Computed values

Cl6NiRb2 (space group Fm-3m, No. 225) / DFT-r2SCAN / conventional cell volume (Z = 4): 947.2 Å³